Calculated properties

r²SCAN+U predicts that W2Mn2Ca3O12 in P1, triclinic has an electron density-of-states effective mass of 3.4 m0, a N_c at 300 K of 1.5e+20 cm⁻³, a separation between the lowest conduction band and the next one of the same spin of 0.39 eV, a hole effective mass of 5.4 m0, a hole density-of-states effective mass of 5.1 m0 and an effective valence band density of states (300 K) of 2.9e+20 cm⁻³. r2SCAN meta-GGA gives AgLuSe2 in P212121, orthorhombic an electron density-of-states effective mass of 1.1 m0, a N_c at 300 K of 2.8e+19 cm⁻³, an energy distance from the lowest conduction band to the next of 0.01 eV, a hole effective mass of 0.62 m0, a hole density-of-states effective mass of 0.63 m0 and an effective valence band density of states (300 K) of 1.3e+19 cm⁻³. r²SCAN+rVV10 predicts that C14H13Ag2NO5P2 in P-1, triclinic has an electron density-of-states effective mass of 3.4 m0, a N_c at 300 K of 1.6e+20 cm⁻³, an energy distance from the lowest conduction band to the next of 0.60 eV, a hole density-of-states effective mass of 15 m0, an effective valence band density of states (300 K) of 1.4e+21 cm⁻³ and a splitting of the top two valence bands of 0.13 eV. r2SCAN meta-GGA gives Dy2GeO5 in C2/c, monoclinic an electron density-of-states effective mass of 0.45 m0, a N_c at 300 K of 7.5e+18 cm⁻³, an energy distance from the lowest conduction band to the next of 1.19 eV, a hole effective mass of 3.8 m0, a hole density-of-states effective mass of 7.4 m0 and an effective valence band density of states (300 K) of 5.1e+20 cm⁻³. r²SCAN+rVV10 gives Al2SeSCl2 in Cm, monoclinic an electron density-of-states effective mass of 2.0 m0, a N_c at 300 K of 7.1e+19 cm⁻³, an energy distance from the lowest conduction band to the next of 0.64 eV, a hole effective mass of 1.5 m0, a hole density-of-states effective mass of 2.7 m0 and an effective valence band density of states (300 K) of 1.1e+20 cm⁻³. r2SCAN meta-GGA gives HfMnSr2S5 in Cmc21, orthorhombic an electron density-of-states effective mass of 0.95 m0, a N_c at 300 K of 2.3e+19 cm⁻³, a separation between the lowest conduction band and the next one of the same spin of 0.20 eV, a hole effective mass of 5.5 m0, a hole density-of-states effective mass of 7.7 m0 and an effective valence band density of states (300 K) of 5.4e+20 cm⁻³. r2SCAN meta-GGA gives NpTlGeO5 in C2/c, monoclinic an electron density-of-states effective mass of 8.0 m0, a N_c at 300 K of 5.6e+20 cm⁻³, a separation between the lowest conduction band and the next one of the same spin of 0.00 eV, a hole effective mass of 26 m0, a hole density-of-states effective mass of 13 m0 and an effective valence band density of states (300 K) of 1.2e+21 cm⁻³. r²SCAN+rVV10 gives CuYCs2Br6 in Fm-3m, cubic an electron density-of-states effective mass of 1.0 m0, a N_c at 300 K of 2.6e+19 cm⁻³, an energy distance from the lowest conduction band to the next of 0.12 eV, a hole effective mass of 1.9 m0, a hole density-of-states effective mass of 11 m0 and an effective valence band density of states (300 K) of 9.5e+20 cm⁻³. r2SCAN meta-GGA predicts that Rb2Ge4O7 in P-3m1, trigonal has an electron density-of-states effective mass of 1.5 m0, a N_c at 300 K of 4.6e+19 cm⁻³, an energy distance from the lowest conduction band to the next of 0.56 eV, a hole effective mass of 3.5 m0, a hole density-of-states effective mass of 9.1 m0 and an effective valence band density of states (300 K) of 6.9e+20 cm⁻³. r2SCAN meta-GGA gives SbP4O12 in P21, monoclinic an electron density-of-states effective mass of 6.7 m0, a N_c at 300 K of 4.4e+20 cm⁻³, a separation between the lowest conduction band and the next one of the same spin of 4.52 eV, a hole effective mass of 5.3 m0, a hole density-of-states effective mass of 8.1 m0 and an effective valence band density of states (300 K) of 5.8e+20 cm⁻³. r2SCAN meta-GGA predicts that YTeO4F in C2/m, monoclinic has an electron density-of-states effective mass of 0.76 m0, a N_c at 300 K of 1.7e+19 cm⁻³, an energy distance from the lowest conduction band to the next of 0.81 eV, a hole effective mass of 13 m0, a hole density-of-states effective mass of 20 m0 and an effective valence band density of states (300 K) of 2.2e+21 cm⁻³. r²SCAN+rVV10 gives C8H12N2O3 in P-1, triclinic an electron density-of-states effective mass of 8.3 m0, a N_c at 300 K of 6e+20 cm⁻³, an energy distance from the lowest conduction band to the next of 0.08 eV, a hole effective mass of 8.4 m0, a hole density-of-states effective mass of 9.4 m0 and an effective valence band density of states (300 K) of 7.2e+20 cm⁻³.